DFT results

Ni₂ZrSi₂ [I4/mmm] / DFT (LDA) / density of electronic states g(E) within roughly 0.2 eV on either side of the Fermi level: 0.566 states/eV per atom